DFT results

NH4KI2 in #141
functional: r2SCAN
field gradient Vzz (K): 0.079 ×10²¹ V/m²
field gradient's asymmetry (K): 0.00
quadrupole coupling size (K): 0.115 MHz
highest NQR line (K): 0.058 MHz
field gradient Vzz (N): -0.185 ×10²¹ V/m²
field gradient's asymmetry (N): 0.00

GdSbTe3 in #160
functional: r²SCAN+rVV10
electron mass (in the ab plane): 0.55 m_e
electron mass (along c): 1.1 m_e

CsPaB2O6 in #31
functional: r2SCAN
field gradient Vzz (Cs): 2.79 ×10²¹ V/m²
field gradient's asymmetry (Cs): 0.82
quadrupole coupling size (Cs): 0.231 MHz
highest NQR line (Cs): 0.046 MHz
field gradient Vzz (Pa): -15.0 ×10²¹ V/m²
field gradient's asymmetry (Pa): 0.48

Al3PAs2 in #164
functional: LAK
formation energy: -0.1 eV per atom

γ-Ti3O5, (132) surface, Ti3O5-terminated, with Ti3O5 beneath
functional: r2SCAN
work function: 3.7 eV

Xe in #194
functional: vdW-DF3-opt2
volume: 57 Å³ per atom

Cs2NbClI5 in #107, Te substituting for Cl, 1 in 4
functional: r2SCAN
substitution energy: 1.6 eV

SrPd2Al in #194
functional: r2SCAN
interband ε2 (0.5 eV): 49
interband ε2 (0.75 eV): 18
interband ε2 (1 eV): 16
interband ε2 (1.25 eV): 7.6
interband ε2 (1.5 eV): 4.9
interband ε2 (2 eV): 4.4

Ag3VSe4 in #44
functional: HSE06
net magnetic moment: 0.1 μB per atom

K2VF6 in #12
functional: r²SCAN+U
net magnetic moment: 0.1 μB per atom

PbHfO3 in R-3, (10-11) surface, 13.9 Å film
functional: PET-OMat-S (machine-learned potential)
surface energy: 0.8 J/m²

Fm-3m Ac(100) on Fm-3m NaCl(100)
functional: r²SCAN+rVV10 with HSE06 band edges
remark: this method failed a lab check: a barrier's change between two metals on one substrate
electron barrier: 1.18 eV
hole barrier: 5.51 eV